Cr on Al's site in AlN in P42/mnm was studied in r2SCAN with HSE06 band edges, where its FWHM at room temperature of the luminescence from hole capture by a centre of charge 0 equals 0.63 eV.
O vacancy in La2MoO6 in I41/acd (site 16e at 0.24 0 0.25) was studied in r2SCAN with HSE06 band edges (remark: further charges may be stable), where its FWHM at room temperature of the luminescence from hole capture by a centre of charge +1 equals 0.65 eV.
Within r2SCAN with HSE06 band edges, an oxygen vacancy defect (VO) in Ag2W2O7 in P-1 (site 2i at 0.17 0.51 0.7) (remark: further charges may be stable) is found to have a FWHM at room temperature of the luminescence from hole capture by a centre of charge 0 of 0.49 eV.
Within r2SCAN with HSE06 band edges, substitutional beryllium on the boron site (BeB) in Sr3SbBO3 in P6_3/mmc (remark: further charges may be stable) is found to have a PL band width W(300 K) for electron capture by the 0 state of 0.35 eV.
Within r2SCAN with HSE06 band edges, an oxygen vacancy defect (Va_O) in NaVO2F2 in P2_1 (site 2a at 0.22 0.04 0.56) (remark: further charges may be stable) is found to have a FWHM at room temperature of the luminescence from hole capture by a centre of charge +1 of 0.64 eV.
Within r2SCAN with HSE06 band edges, an oxygen vacancy defect (VO) in Ga3AlO6 in R-3 (site 18f at 0.01 0.7 0.12) (remark: further charges may be stable) is found to have a FWHM at room temperature of the luminescence from hole capture by a centre of charge 0 of 0.73 eV.
Within r2SCAN with HSE06 band edges, an oxygen vacancy defect (VO) in ZrTiO4 in P2/c (site 4g at 0.24 0.08 0.59) (remark: further charges may be stable) is found to have a FWHM at room temperature of the luminescence from hole capture by a centre of charge +1 of 0.58 eV.
An oxygen self-interstitial (O_i) in tetragonal SrTiO3 was studied in r2SCAN with HSE06 band edges (remark: further charges may be stable; By its imaginary polar vibration the perfect crystal would distort at 0 K, and these numbers are for the undistorted form), where its FWHM at room temperature of the luminescence from hole capture by a centre of charge -2 equals 0.63 eV.